DFT results

r²SCAN gives Ag2AuZn (P4/mmm) a first-neighbor distance r(Ag–Ag) of 2.80 Å and a shortest Au–Zn distance of 2.80 Å.
r²SCAN+rVV10 predicts that CaY2Te2Se2 (P2/m) has a shortest Y–Se distance of 2.81 Å, a shortest Ca–Se distance of 2.88 Å and a shortest Y–Te distance of 3.08 Å.
r²SCAN gives Mg9Sn5 (R-3) a shortest Mg–Sn distance of 2.87 Å.
r²SCAN+rVV10 gives C18H34MgN4O14 (P-1) a shortest H–O distance of 0.98 Å, a shortest N–H distance of 1.02 Å, a shortest H–C distance of 1.08 Å, a shortest C–O distance of 1.26 Å, a shortest N–C distance of 1.33 Å and a first-neighbor distance r(C–C) of 1.36 Å.
r²SCAN gives TaVW2 (Fm-3m) a shortest Ta–W distance of 2.73 Å and a shortest V–W distance of 2.73 Å.
r²SCAN+rVV10 predicts that Ca2AgSbSe4 (P2/m) has a shortest Sb–Se distance of 2.87 Å, a shortest Ag–Se distance of 2.91 Å and a shortest Ca–Se distance of 2.92 Å.
r²SCAN+rVV10 gives MgTc2O8 (P-3m1) a shortest Tc–O distance of 1.69 Å and a shortest Mg–O distance of 2.05 Å.
r²SCAN predicts that BaPd3O4 (Pm-3n) has a shortest Pd–O distance of 2.11 Å and a shortest Ba–O distance of 2.59 Å.
r²SCAN predicts that GdB12H12 (Cc) has a shortest B–H distance of 1.18 Å and a shortest Gd–H distance of 2.41 Å.
r²SCAN predicts that Co2Ni5Pt (Pbam) has a shortest Co–Ni distance of 2.44 Å, a first-neighbor distance r(Ni–Ni) of 2.47 Å and a shortest Ni–Pt distance of 2.53 Å.
r²SCAN predicts that TiMo3 (Fm-3m) has a first-neighbor distance r(Mo–Mo) of 2.72 Å and a shortest Ti–Mo distance of 2.72 Å.
r²SCAN+rVV10 gives HfTiS6 (Pm) a first-neighbor distance r(S–S) of 2.03 Å, a shortest Ti–S distance of 2.49 Å and a shortest Hf–S distance of 2.55 Å.
r²SCAN predicts that Na3CoSn3S8 (R-3m) has a shortest Co–S distance of 2.48 Å, a shortest Sn–S distance of 2.57 Å and a shortest Na–S distance of 2.82 Å.
r²SCAN+rVV10 gives La2PdI2 (R-3m) a shortest La–Pd distance of 2.99 Å and a shortest La–I distance of 3.32 Å.
r²SCAN+rVV10 gives CuMnTeSe (R3m) a shortest Cu–Se distance of 2.39 Å, a shortest Mn–Se distance of 2.49 Å and a shortest Cu–Te distance of 2.53 Å.
r²SCAN gives Cu4Te5O12Cl4 (P4/n) a shortest Te–O distance of 1.88 Å, a shortest Cu–O distance of 1.92 Å and a shortest Cu–Cl distance of 2.24 Å.
r²SCAN+U predicts that K2U(BO3)2 (R-3m) has a shortest B–O distance of 1.38 Å, a shortest U–O distance of 2.25 Å and a shortest K–O distance of 2.89 Å.
r²SCAN gives Ni3Pt (Imm2) a first-neighbor distance r(Ni–Ni) of 2.53 Å and a shortest Ni–Pt distance of 2.54 Å.
r²SCAN gives CaPt4P2 (P4_2/mnm) a shortest Pt–P distance of 2.40 Å and a shortest Ca–P distance of 2.99 Å.
r²SCAN predicts that Ba12Pt2Ag5 (C2/m) has a shortest Ba–Pt distance of 3.09 Å and a shortest Ba–Ag distance of 3.25 Å.
r²SCAN predicts that BaPr2MnS5 (I4/mcm) has a shortest Mn–S distance of 2.33 Å, a shortest Pr–S distance of 2.81 Å and a shortest Ba–S distance of 3.42 Å.
r²SCAN predicts that AgCu3S2 (Ibam) has a shortest Cu–S distance of 2.13 Å and a shortest Ag–S distance of 2.65 Å.
r²SCAN predicts that Sc3MgPd12 (P4/mmm) has a shortest Mg–Pd distance of 2.79 Å, a first-neighbor distance r(Pd–Pd) of 2.79 Å and a shortest Sc–Pd distance of 2.79 Å.
r²SCAN predicts that LaAuAl (Pnma) has a shortest Au–Al distance of 2.70 Å and a shortest La–Au distance of 3.14 Å.
r²SCAN predicts that Ca5Au2Ga (I4/mcm) has a first-neighbor distance r(Au–Au) of 2.85 Å, a shortest Ca–Au distance of 3.06 Å and a shortest Ca–Ga distance of 3.31 Å.
r²SCAN+U+rVV10 predicts that K2TlVCl6 (P-1) has a shortest V–Cl distance of 2.38 Å, a shortest Tl–Cl distance of 3.05 Å and a shortest K–Cl distance of 3.11 Å.
r²SCAN+rVV10 gives Rb4HgP2S8 (P-1) a shortest P–S distance of 2.02 Å, a shortest Hg–S distance of 2.36 Å and a shortest Rb–S distance of 3.28 Å.
r²SCAN gives Ti4Ru7Ge6 (Im-3m) a shortest Ru–Ge distance of 2.43 Å and a shortest Ti–Ru distance of 2.81 Å.
r²SCAN predicts that Na3US4 (P2/c) has a shortest U–S distance of 2.55 Å and a shortest Na–S distance of 2.79 Å.
r²SCAN predicts that Ba3Mg2In2 (Pbcm) has a shortest Mg–In distance of 3.00 Å and a shortest Ba–In distance of 3.56 Å.
r²SCAN predicts that Sc3Cu2Zn (P-3m1) has a shortest Sc–Cu distance of 2.78 Å and a shortest Sc–Zn distance of 2.83 Å.
r²SCAN predicts that NiPtP (P21/m) has a shortest Ni–P distance of 2.22 Å and a shortest Pt–P distance of 2.37 Å.